Calculated properties

With r2SCAN, we obtain for NbFeGe [P-62m] a B0 of 173 GPa.

Calculations on BaKSb [F-43m] with r2SCAN+rVV10 yield a B0 of 21 GPa.

As measured, Rb (bcc, Im-3m) has a bulk modulus of 2.5 GPa. With PBEsol, we obtain for Rb [I4/mmm] a B0 of 3 GPa.

With r2SCAN, we obtain for CaSrZn3 [Cmcm] a B0 of 37 GPa.

Measurements on CuGaSe2 (I-42d) find a bulk modulus of 71 GPa (chalcopyrite). Calculations on chalcopyrite CuGaSe2 [I-42d] with optB86b-vdW yield a B0 of 65 GPa.

With r2SCAN, we obtain for BiCTi2 [P6_3/mmc] a B0 of 124 GPa.

When RbF (Fm-3m) is measured, the bulk modulus is 26.2 GPa (NaCl structure, 298 K, adiabatic). With revPBE+D3, we obtain for rock-salt RbF [Fm-3m] a B0 of 23 GPa.

Calculations on Ag2Sr2Y [P4/mbm] with r2SCAN yield a B0 of 36 GPa.